DFT results

Within r2SCAN, ZnSiAsP in Cc (remark: without LO-TO splitting) is found to have a highest zone-center phonon frequency of 477 cm⁻¹.
In3Ni2 in #164 was studied in r2SCAN (remark: without LO-TO splitting), where its highest zone-center phonon frequency equals 213 cm⁻¹.